DFT results

According to r2SCAN meta-GGA, HgZn2S2Te in P3m1 (remark: doubtful) has a lattice thermal conductivity along the c axis at 300 K of 1.308 W/(m K).

According to r2SCAN meta-GGA, CsRbSe2 in Pmc21 (on the lattice of CsRbTe2) has a theoretical band gap of 1.65 eV.

At the r2SCAN meta-GGA level, HgO6PuZn2 in P1 shows an electron density of states mass of 4.4 m_e, an effective density of conduction states at 300 K of 2.3e+20 per cm³, a distance to the next conduction band of its spin of 0.05 eV, a distance to the conduction bottom of the other spin of 0.66 eV, a hole mass of 5.4 m_e and a hole density of states mass of 5.1 m_e.

According to r2SCAN+rVV10, amorphous Te-doped Ta2O5 (13 cation % Te) (remark: a learned potential made the glass; this method failed its lab check; its conductivities tend to be low) has a Allen-Feldman thermal conductivity (600 K) of 0.726 W/(m K).

According to r2SCAN meta-GGA, Nb5PtTi6 in Immm has a mean Bader charge (Ti) of 0.93 e, a mean Bader charge (Nb) of -0.64 e and a mean Bader charge (Pt) of -2.38 e.

According to HSE06 hybrid DFT, F_Se in HfSe3Tl2 in P21/m (site multiplicity 2, Wyckoff letter e, coordinates 0.13 0.25 0.69) has a transition level above valence band (+1/0) of 1.01 eV and a transition level below conduction band (+1/0) of 0.01 eV.

At the r2SCAN+rVV10 level, the Pm-3m YPt3 (100)/R3m KNO3 (11-20) interface (remark: this method failed a lab check: work of separation) shows a work of separation of 0.68 J/m².

According to r2SCAN meta-GGA, yttrium monoxide (YO) in R-3m has an elastic constant (C11) of 169 GPa, an elastic constant (C12) of 67.0 GPa, an elastic constant (C13) of 77.1 GPa, an elastic constant (C33) of 263 GPa, an elastic constant (C44) of 46.4 GPa and an elastic constant (C14) of -9.4 GPa.

At the HSE06 hybrid DFT level, the (110) surface of ScTe in P4/nmm (14.1 Å film) (remark: doubtful: it includes the strain energy of another functional's geometry) shows a surface energy of 0.36 J/m².

At the r2SCAN with HSE06 band edges level, Sr_Ag in AgO4VZn in I-4 (remark: further charges may be stable) shows a unpaired electrons (charge +1) of 0.00 and a unpaired electrons (charge 0) of 1.

At the r2SCAN meta-GGA level, BaBeSiO4 in Cm (remark: signs depend on the cell's orientation) shows a Pockels coefficient (r33) of -2.49 pm/V, a Pockels coefficient (r11) of -2.36 pm/V, a Pockels coefficient (r31) of 2.18 pm/V, a Pockels coefficient (r42) of 1.89 pm/V, a Pockels coefficient (r62) of 1.51 pm/V and a Pockels coefficient (r51) of 1.50 pm/V.

At the HSE06 + SOC level, hole transport in RbTe2Y in P63/mmc shows a Seebeck coefficient at 300 K (doping 1e+18 per cm³) of 459 μV/K, a Seebeck coefficient at 300 K (doping 1e+19 per cm³) of 263 μV/K, a Seebeck coefficient at 300 K (doping 1e+20 per cm³) of 82 μV/K and a Seebeck coefficient at 300 K (doping 1e+21 per cm³) of 26 μV/K.

At the r2SCAN+D3(BJ) level, carbon tetrafluoride (CF4) in C2/c (pressure: 8 GPa) shows a longest distance from F to its first shell of neighbours of 1.318 Å and a change in volume of -27.15 %.

According to r2SCAN meta-GGA, the Hf2RuSi2(0 1 0) surface in C2/m (4.0-Å-thick slab) has a density of states within about 0.2 eV of the Fermi level of 0.706 states/eV per atom.

According to r2SCAN meta-GGA, yttrium oxyfluoride (YOF) in P21/c has a nearest neighbours (Y–O) of 2.23 Å and a nearest neighbours (Y–F) of 2.30 Å.

At the r2SCAN+rVV10 level, InAlSb2 in I-42d shows an electron mass (in the ab plane) of 0.099 m_e and an electron mass (along c) of 0.10 m_e.